1. yttrium orthoaluminate perovskite, pressurized to 3 GPa: DFT (PBEsol) calculated VBM–CBM gap 5.68 eV
2. I3 K2 Rb1 (P3̄m1), neutral rubidium monovacancy, 24-atom cell: r2SCAN meta-GGA mean outward relaxation of the nearest neighbours around the defect 0.064 Å, maximum host-atom displacement Δr$_{max}$ 0.065 Å
3. D8m pentavanadium trisilicide(101) surface, t$_{film}$ = 4.2 Å: r2SCAN meta-GGA calculated VBM–CBM gap 0.00 eV [experiment: bulk V5Si3 (I4/mcm): band gap 0 eV (metallic, no gap)]
4. BaGeOF$_4$ (No. 57), oxygen interstitial: r2SCAN with HSE06 band edges unpaired electron count at charge +2 0.00, unpaired electron count at charge +1 1, unpaired electron count at charge 0 0.00, unpaired electron count at charge -2 0.00
5. CdGeAs$_2$ (110) on top of CaO (100): r2SCAN+rVV10 ideal work of separation (W$_{sep}$) 0.464 J m-2, minimum interfacial distance 1.91 Å, interface dipole potential 1.62 eV
6. ordered In$_{0.25}$Ga$_{0.75}$N (No. 215): r2SCAN meta-GGA asymmetry parameter of the electric field gradient at N 0.00, magnitude of the N quadrupole coupling constant 0.627 MHz, highest N NQR frequency 0.470 MHz
7. Cs$_2$NaUBr$_6$ (No. 225): r2SCAN+U local magnetic moment on U 2.77 μ_B
8. tetragonal strontium hafnate, iron-for-hafnium substitution: r2SCAN, against HSE06's band edges E$_C$ − E$_D$ 4.06 eV, energy of the defect's acceptor level (E$_{VBM}$ = 0) 1.80 eV, depth of the defect's deepest level from the nearer band edge 1.80 eV
9. Sc5O2 (C2/m): r2SCAN meta-GGA E$_f$ -1.78 eV/atom
10. Ag5(BF4)2F4 (P-1): r2SCAN meta-GGA mass density 5.26 g cm⁻³, energy relative to competing phases 14 meV atom⁻¹, cohesive energy per atom 3.97 eV/atom
11. RhPdAl$_4$ (No. 12): r2SCAN meta-GGA absorptive part of the interband relative permittivity at 0.5 eV 12, absorptive part of the interband relative permittivity at 0.75 eV 10, absorptive part of the interband relative permittivity at 1 eV 19, absorptive part of the interband relative permittivity at 1.25 eV 21, absorptive part of the interband relative permittivity at 1.5 eV 19, absorptive part of the interband relative permittivity at 2 eV 21
12. C$_{12}$H$_{11}$NO$_3$S$_2$ (No. 2): r2SCAN+rVV10 electron DOS mass m$_{de}$ 2.6 m₀, effective density of states in the conduction band at room temperature 1e+20 cm^-3, CB1–CB2 separation 0.47 eV, m$_h$ 4.4 m₀, DOS effective mass m*$_{DOS}$ (holes) 5.7 m₀, VB effective density of states at room temperature 3.4e+20 cm^-3